First-principles data

1. V₆NS₂ (space group C2/m, no. 12): r²SCAN V 3d projected DOS at the Fermi level (states/eV per V atom) 0.97, N 2p projected DOS at the Fermi level (states/eV per N atom) 0.079, S 3p projected DOS at the Fermi level (states/eV per S atom) 0.10
2. Hf₃InB (space group Pm3̄m, no. 221): r²SCAN Hf 5d projected DOS at the Fermi level (states/eV per Hf atom) 0.70, In 5s projected DOS at the Fermi level (states/eV per In atom) 0.00, In 5p projected DOS at the Fermi level (states/eV per In atom) 0.014, B 2p projected DOS at the Fermi level (states/eV per B atom) 0.080
3. Ba₃Rh₇B₂ (space group R3̄m, no. 166): r²SCAN Ba 5d projected DOS at the Fermi level (states/eV per Ba atom) 0.24, Rh 4d projected DOS at the Fermi level (states/eV per Rh atom) 0.63, B 2p projected DOS at the Fermi level (states/eV per B atom) 0.18
4. stannite-type copper cadmium tin selenide: r²SCAN Cu 3d projected DOS at the Fermi level (states/eV per Cu atom) 0.006, Cd 4d projected DOS at the Fermi level (states/eV per Cd atom) 0.00, Sn 5s projected DOS at the Fermi level (states/eV per Sn atom) 0.00, Sn 5p projected DOS at the Fermi level (states/eV per Sn atom) 0.00, Se 4p projected DOS at the Fermi level (states/eV per Se atom) 0.004
5. Ba₂PdPt₃As₄ (space group P4̄m2, no. 115): r²SCAN Ba 5d projected DOS at the Fermi level (states/eV per Ba atom) 0.42, Pd 4d projected DOS at the Fermi level (states/eV per Pd atom) 0.61, Pt 5d projected DOS at the Fermi level (states/eV per Pt atom) 0.46, As 4s projected DOS at the Fermi level (states/eV per As atom) 0.063, As 4p projected DOS at the Fermi level (states/eV per As atom) 0.56
6. Nb₅Ni₄P₄ (space group I4/m, no. 87): r²SCAN Nb 4d projected DOS at the Fermi level (states/eV per Nb atom) 0.57, Ni 3d projected DOS at the Fermi level (states/eV per Ni atom) 0.46, P 3p projected DOS at the Fermi level (states/eV per P atom) 0.099
7. V₃Ir₅ (space group Cmmm, no. 65): r²SCAN V 3d projected DOS at the Fermi level (states/eV per V atom) 0.78, Ir 5d projected DOS at the Fermi level (states/eV per Ir atom) 0.36
8. BaNi₂As₄ (space group I4/mmm, no. 139): r²SCAN Ba 5d projected DOS at the Fermi level (states/eV per Ba atom) 0.14, Ni 3d projected DOS at the Fermi level (states/eV per Ni atom) 0.56, As 4s projected DOS at the Fermi level (states/eV per As atom) 0.021, As 4p projected DOS at the Fermi level (states/eV per As atom) 0.30
9. Sr₂Pt₃O₉ (space group I23, no. 197): r²SCAN Sr 4d projected DOS at the Fermi level (states/eV per Sr atom) 0.051, Pt 5d projected DOS at the Fermi level (states/eV per Pt atom) 0.63, O 2p projected DOS at the Fermi level (states/eV per O atom) 0.34
10. LaNb₂O₆ (space group C2/m, no. 12): r²SCAN La 5d projected DOS at the Fermi level (states/eV per La atom) 0.008, La 4f projected DOS at the Fermi level (states/eV per La atom) 0.003, Nb 4d projected DOS at the Fermi level (states/eV per Nb atom) 0.25, O 2p projected DOS at the Fermi level (states/eV per O atom) 0.025
11. TaNb2Se4 (space group C2/m): r²SCAN Ta 5d projected DOS at the Fermi level (states/eV per Ta atom) 1.16, Nb 4d projected DOS at the Fermi level (states/eV per Nb atom) 0.31, Se 4p projected DOS at the Fermi level (states/eV per Se atom) 0.082
12. Cr2RuPt9 (space group P4/mmm): r²SCAN Cr 3d projected DOS at the Fermi level (states/eV per Cr atom) 1.49, Ru 4d projected DOS at the Fermi level (states/eV per Ru atom) 1.51, Pt 5d projected DOS at the Fermi level (states/eV per Pt atom) 1.05